1. Pt2CuAl (I-4m2): EAM (force field) unit cell volume 111.7 Å³, number of atoms in the cell 8, volume per atom 13.97 Å³
2. Ba3Nb2O8 (R-3): r²SCAN unit cell volume (hexagonal axes, 39 atoms) 680.9 Å³, volume per atom 17.46 Å³
3. Sr3MgAg2 (P4/mmm): HISS unit cell volume (6 atoms) 200.5 Å³
4. MgS (magnesium sulfide) (P6_3mc): PET-OMat-S (machine-learned potential) unit cell volume 369.6 Å³, number of formula units Z 8
5. SrYInSnO6 (R3): PBEsol unit cell volume (hexagonal axes, Z = 3) 421.0 Å³
6. CoNiCu2 (P-6m2): r²SCAN unit cell volume (4 atoms) 44.28 Å³, volume per atom 11.07 Å³
7. ZrTe (zirconium monotelluride) (P4/nmm): r2SCAN+D3(BJ) unit cell volume (4 atoms) 100.4 Å³
8. HfAuGa (F-43m): r2SCAN-L unit cell volume (12 atoms) 242.2 Å³
9. Pb6S2Te3Se (C2): PET-MAD-S 1.6 (machine-learned potential) unit cell volume 753.2 Å³, number of atoms in the cell 24
10. BaPbTi2O6 (Pmm2): HISS unit cell volume (10 atoms) 125.1 Å³, volume per atom 12.51 Å³
11. Nb3O4N2 (I4/mcm): r²SCAN unit cell volume 445.3 Å³, number of atoms in the cell 36
12. Au8Sn3 (C2/m): PBEsol unit cell volume (22 atoms) 418.3 Å³